{"formula": "BaZnSn", "sg": "P-6m2, #187", "xc": "r2SCAN", "DOS at the Fermi level (SOC included) [per eV per atom]": 0.29}
{"formula": "La4In3Sn", "sg": "Pmm2, #25", "xc": "r2SCAN", "DOS at the Fermi level (SOC included) [per eV per atom]": 0.63}
{"formula": "Sc5RhAu4", "sg": "P4/mmm, #123", "xc": "r2SCAN", "DOS at the Fermi level (SOC included) [per eV per atom]": 0.62}
{"formula": "MnPdTe2", "sg": "R3m, #160", "xc": "r2SCAN+rVV10", "DOS at the Fermi level (SOC included) [per eV per atom]": 0.42}
{"formula": "PbNb2F11", "sg": "Ibam, #72", "xc": "r2SCAN", "DOS at the Fermi level (SOC included) [per eV per atom]": 0.10}
{"formula": "V2WFe", "sg": "P4/mmm, #123", "xc": "r2SCAN", "DOS at the Fermi level (SOC included) [per eV per atom]": 0.65, "cohesive energy including spin-orbit coupling [eV per atom]": 5.41}
{"formula": "TlMo3Te3", "sg": "P6_3/m, #176", "xc": "r2SCAN+rVV10", "DOS at the Fermi level (SOC included) [per eV per atom]": 0.06}
{"formula": "Hf3GeP2", "sg": "Immm, #71", "xc": "r2SCAN", "DOS at the Fermi level (SOC included) [per eV per atom]": 0.35}
{"formula": "In2AlSnSe6", "sg": "C2/c, #15", "xc": "r2SCAN+rVV10", "DOS at the Fermi level (SOC included) [per eV per atom]": 0.17}
{"formula": "Ag5Au6Ga", "sg": "Cmmm", "xc": "r2SCAN", "DOS at the Fermi level (SOC included) [per eV per atom]": 0.31}
{"formula": "Y3RhIr2ZnSn2", "sg": "Amm2, #38", "xc": "r2SCAN", "DOS at the Fermi level (SOC included) [per eV per atom]": 0.56}
{"formula": "Ce2PdCuSb4", "sg": "P-4m2", "xc": "r2SCAN+rVV10", "DOS at the Fermi level (SOC included) [per eV per atom]": 0.67}
{"formula": "NiAs-type RhBi", "sg": "P63/mmc", "xc": "r2SCAN", "DOS at the Fermi level (SOC included) [per eV per atom]": 0.63}
{"formula": "RhIr2Pd", "sg": "R-3m, #166", "xc": "r2SCAN", "DOS at the Fermi level (SOC included) [per eV per atom]": 1.24}
{"formula": "Ca4Au5In", "sg": "P4/mmm, #123", "xc": "r2SCAN", "DOS at the Fermi level (SOC included) [per eV per atom]": 0.46}
{"formula": "MgNiIrAl", "sg": "F-43m, #216", "xc": "r2SCAN", "DOS at the Fermi level (SOC included) [per eV per atom]": 0.38, "cohesive energy including spin-orbit coupling [eV per atom]": 4.65}
{"formula": "Re6P13", "sg": "R-3", "xc": "r2SCAN", "DOS at the Fermi level (SOC included) [per eV per atom]": 0.39}
{"formula": "K2Hg2SbAs", "sg": "P3m1, #156", "xc": "r2SCAN+rVV10", "DOS at the Fermi level (SOC included) [per eV per atom]": 0.11}
{"formula": "Au5Al4", "sg": "Immm", "xc": "r2SCAN", "DOS at the Fermi level (SOC included) [per eV per atom]": 0.21}
{"formula": "Au2ZnAl2", "sg": "Pmmn, #59", "xc": "r2SCAN", "DOS at the Fermi level (SOC included) [per eV per atom]": 0.25}
{"formula": "CaMg2Au", "sg": "Cmcm, #63", "xc": "r2SCAN", "DOS at the Fermi level (SOC included) [per eV per atom]": 0.45}
{"formula": "La6Pt2In", "sg": "C2/m, #12", "xc": "r2SCAN", "DOS at the Fermi level (SOC included) [per eV per atom]": 0.85}
{"formula": "LaIrGeSi", "sg": "Cmcm, #63", "xc": "r2SCAN", "DOS at the Fermi level (SOC included) [per eV per atom]": 0.48}
{"formula": "Sc4Hf2Sn3C3", "sg": "C2/c", "xc": "r2SCAN", "DOS at the Fermi level (SOC included) [per eV per atom]": 0.30}